Computed values

Q: What does MACE-MPA-0 (machine-learned potential) give for orthorhombic HfAg2Rb2S4 [C222]?
A: The volume of the conventional unit cell is 522.3 Å³ and the number of atoms in the cell is 18.

Task: estimate the PBEsol result for hexagonal chromium heminitride.
Answer: volume of the conventional unit cell 84.12 Å³ and number of atoms in the cell 9

Q: What does PBEsol give for tetragonal MgBa5 [P4/mmm]?
A: The volume of the conventional unit cell (Z = 1) is 312.9 Å³.

Q: What does rev-vdW-DF2 give for monoclinic ZrHf4SSe9 [Cm]?
A: The volume of the conventional unit cell is 739.8 Å³, the number of atoms in the cell is 30 and the volume per atom is 24.66 Å³.

Task: estimate the TPSS result for rhombohedral AlCu2Ni [R-3m].
Answer: volume of the conventional unit cell (hexagonal axes) 144.8 Å³ and number of atoms in the cell 12

Q: What does rSCAN give for CaAl2P2 [R-3m]?
A: The volume of the conventional unit cell (hexagonal axes) is 319.9 Å³ and the number of formula units Z is 3.

Q: What does PBEsol give for pseudobrookite magnesium dititanate?
A: The volume of the conventional unit cell (Z = 4) is 361.9 Å³.

Q: What does PBE give for orthorhombic MgDyLaSrS5 [Cmc21]?
A: The volume of the conventional unit cell is 853.2 Å³ and the number of atoms in the cell is 36.

Task: estimate the r²SCAN result for Li2Ni3Co3TiO9 [P31m].
Answer: volume of the conventional unit cell (Z = 1) 161.8 Å³ and volume per atom 8.990 Å³

Q: What does r²SCAN+U give for triclinic RhCo15Ba16O48 [P-1]?
A: The volume of the conventional unit cell (Z = 1) is 1072 Å³ and the volume per atom is 13.40 Å³.

Task: estimate the r²SCAN result for tetragonal Mo5Ti2Nb [I4/mmm].
Answer: volume of the conventional unit cell 253.7 Å³ and number of formula units Z 2

Q: What does r²SCAN+D4 give for VOF3 [Imm2]?
A: The volume of the conventional unit cell (Z = 2) is 126.4 Å³ and the volume per atom is 12.64 Å³.

Task: estimate the r²SCAN result for triclinic AlBeZnSi2BN6 [P1].
Answer: volume of the conventional unit cell 105.6 Å³ and number of atoms in the cell 12

Task: estimate the r²SCAN result for Ti2TaCo [Ama2].
Answer: volume of the conventional unit cell 241.9 Å³ and number of atoms in the cell 16

Task: estimate the r²SCAN result for tetragonal Fe6GeSi [P4/mmm].
Answer: volume of the conventional unit cell 88.08 Å³ and number of formula units Z 1

Task: estimate the HSE06 result for orthorhombic ZrSrSb2O8 [Cmmm].
Answer: volume of the conventional unit cell (24 atoms) 317.5 Å³ and volume per atom 13.23 Å³

Task: estimate the r²SCANh result for chalcopyrite copper gallium selenide.
Answer: volume of the conventional unit cell 348.0 Å³ and number of formula units Z 4

Task: estimate the r²SCAN result for monoclinic Hf5Sb [C2/m].
Answer: volume of the conventional unit cell (12 atoms) 263.4 Å³

Q: What does HISS give for tetragonal Cu8Ru [I4/mmm]?
A: The volume of the conventional unit cell (18 atoms) is 218.6 Å³.

Q: What does r²SCAN give for monoclinic Mg3BaGeN4 [Cm]?
A: The volume of the conventional unit cell is 245.9 Å³ and the number of formula units Z is 2.

Task: estimate the r²SCAN+D3(BJ)-ATM result for rhombohedral TlCs3F4 [R3m].
Answer: volume of the conventional unit cell (hexagonal axes, Z = 3) 623.4 Å³ and volume per atom 25.97 Å³

Task: estimate the PBEsol result for rhombohedral CoIr2Ti4 [R-3m].
Answer: volume of the conventional unit cell (hexagonal axes) 324.2 Å³ and number of formula units Z 3

Task: estimate the r²SCAN result for tetragonal InAlAg6Mg8 [I4/mmm].
Answer: volume of the conventional unit cell 600.4 Å³ and number of atoms in the cell 32

Task: estimate the r²SCAN result for orthorhombic Ag3TeF7 [Cmc21].
Answer: volume of the conventional unit cell 720.3 Å³, number of atoms in the cell 44 and volume per atom 16.37 Å³